Crystal  Space group  Functional  Formation energy per O atom by the RPA [eV]
scheelite-type strontium molybdate  I41/a, no. 88  derived from the RPA on formation and cohesion (on r2SCAN's orbitals)  -3.98